{"compound": "MgTi₂Sn", "space_group": "P4/mmm, No. 123", "method": "r²SCAN", "resistivity times mean free path along worst axis [×10⁻¹⁶ Ω m²]": 31.0}
{"compound": "Y₆PS₅", "space_group": "C2/m, No. 12", "method": "r²SCAN", "daylight through a 10 nm film [%]": 84, "width of hyperbolic range [eV]": 0.00, "mean interband ε2 from 800 to 2500 nm": 10}
{"compound": "Cu₂TaO₄", "space_group": "Cc, No. 9", "method": "r²SCAN+rVV10", "largest atomic moment [μB]": 0.59, "magnetisation [T]": 0.02, "size of the spin polarisation at Fermi level [%]": 27, "lead of parallel spins over the best other order [meV per magnetic atom]": -28}
{"compound": "silicon(IV) oxide", "space_group": "I4̄2d, No. 122", "experimental value": "SiO2 (phase not stated): band gap 9.0 eV (indirect)", "method": "HSE", "calculated band gap [eV]": 7.7}
{"compound": "Sr₂RhAg₃Sn₄", "space_group": "P4̄m2, No. 115", "method": "r²SCAN", "wavelength (dip in reflectance) [nm]": 480, "reflectance (dip in reflectance) [%]": 40}
{"compound": "Sr₃Ag₈In₃", "space_group": "Immm, No. 71", "method": "r²SCAN", "states at the Fermi level per eV per atom of its element (Sr 4d)": 0.60, "states at the Fermi level per eV per atom of its element (Ag 4d)": 0.042, "states at the Fermi level per eV per atom of its element (In 5s)": 0.070, "states at the Fermi level per eV per atom of its element (In 5p)": 0.73}
{"compound": "Fe₁₅Ni", "space_group": "Pm3̄m, No. 221", "method": "r²SCAN", "remark": "without LO-TO splitting", "highest zone-center phonon frequency [cm-1]": 312}
{"compound": "ZrSbSe", "space_group": "C2/m, No. 12", "method": "r²SCAN+rVV10", "formation energy [eV/atom]": -1.1}